Calculated properties

We ran DFT (r2SCAN) on Mg$_{3}$Au$_{2}$Al$_{7}$ in R$\bar{3}$m and found that its formation energy relative to the convex hull is 131 meV/atom, its cohesion energy is 3.23 eV/atom, its Fermi-level density of states is 0.30 per eV per atom, its band-structure Sommerfeld coefficient γ$_{band}$ is 8.5 mJ/(mol K²), its volumetric mass density is 4.98 g/cm³ and its formation enthalpy with spin-orbit coupling is -0.151 eV/atom.

We ran PBEsol+DMFT on Sc$_{6}$RuGa$_{2}$ in P$\bar{6}$2m and found that its linear specific heat coefficient γ is 19.539 mJ/(mol K²).

When V5Mo in C2/m is calculated with DFT (r2SCAN), the formation energy relative to the convex hull is 3 meV/atom, the cohesion energy is 4.89 eV/atom, the Fermi-level density of states is 1.11 per eV per atom, the band-structure Sommerfeld coefficient γ$_{band}$ is 15.72 mJ/(mol K²) and the volumetric mass density is 7.04 g/cm³.

We ran DFT (PBEsol) on Si$_{7}$Ge in I$\bar{4}$2m and found that its lowest zone-centre optic mode frequency (negative when imaginary) is 121.2 1/cm, its directionally averaged linear coefficient of thermal expansion (CTE) at 300 K is 2.333 10⁻⁶/K, its thermodynamic Grüneisen parameter γ$_{th}$ at 300 K is 0.382, its molar heat capacity at constant pressure and 300 K is 163.04 J/(mol K) and its entropy at 298.15 K is 170.32 J/(mol K).